Calculated properties

According to DFT-r2SCAN, Ag2Cu3Pd6 [R-3m] has a V_zz(Ag) of -2.36 ×10²¹ V/m² and an EFG asymmetry parameter η at the Ag site of 0.00.
According to r2SCAN+U, CrF5Pb [C2/c] has a distance to the convex hull of 40 meV atom⁻¹, a crystallographic density D_x of 5.48 g/cm3 and a ΔH_f (incl. SOC) of -2.770 eV per atom.
According to HSE06+SOC, valence-band holes in Au2CaS4Sn [I222] has a thermopower at 300 K for a doping level of 1e+18 cm⁻³ of 446 uV/K, a thermopower at 300 K for a doping level of 1e+19 cm⁻³ of 252 uV/K, a thermopower at 300 K for a doping level of 1e+20 cm⁻³ of 89 uV/K and a thermopower at 300 K for a doping level of 1e+21 cm⁻³ of 23 uV/K.
At the r2SCAN+rVV10 level, AuTe2Y [Cc] shows an Y 4d electron count per atom (filled states) of 1.9, an Au 5d electron count per atom (filled states) of 9.7, a normalized first moment of the occupied Au 5d projected density of states about the VBM of -4.31 eV, a Te 5s electron count per atom (filled states) of 1.8, a normalized first moment of the occupied Te 5s projected density of states about the VBM of -11.35 eV and a Te 5p electron count per atom (filled states) of 4.6.
At the r2SCAN+U level, B4Ni3O10Zn [P1] shows a C11 of 196 GPa, a C12 of 86.7 GPa, a C13 of 109 GPa, a C22 of 300 GPa, a C23 of 125 GPa and a C33 of 284 GPa.
According to r2SCAN+rVV10, Bi3Ca8Sb3 [C2] has an electronic density of states N(E_F) with SO coupling of 0.43 per eV per atom.
According to DFT-r2SCAN, InSb2Sn [P4/mmm] ((001)-plane biaxial strain: -2%) (remark: doubtful) has an E(ε) − E(0) of 11.32 meV atom⁻¹.
At the r2SCAN+U level, Ge3MoO6 [Pmn2_1] shows a formation energy per atom of -1.67 eV per atom.
At the r2SCAN+rVV10 level, Y3SeBr7 [P3m1] shows an in-plane (ab) electron effective mass of 0.97 m₀ and an electron effective mass along [001] of 6.9 m₀.
At the DFT-r2SCAN level, Ga4Ni3RuY2 [P-4m2] shows an imaginary part of the interband dielectric function at 3 eV of 9.2 and an imaginary part of the interband dielectric function at 5 eV of 6.0.
According to r2SCAN with HSE06 band edges, In on Zn's site in stannite CuZn2InS4 [I-42m] (in the growth that favours it most) has a defect formation energy at mid-gap of 0.11 eV.
At the EAM (force field) level, Fe2NiW [P4/mmm] (remark: doubtful: it relaxed to a cell whose proportions differ from the given one's by over 8%; without LO-TO splitting) shows a top zone-centre optical mode of 311 cm^-1.